Simulation summary

Ni$_{7}$In$_{3}$ (C2/m, no. 12) was studied in DFT (r2SCAN), where its plasma frequency equals 2.60 eV, its rms Fermi velocity equals 2.74 ×10⁵ m/s, its resistivity times mean free path equals 22.4 ×10⁻¹⁶ Ω m², its lowest plasma frequency equals 2.14 eV, its highest plasma frequency equals 2.94 eV and its resistivity times mean free path along best axis equals 19.3 ×10⁻¹⁶ Ω m².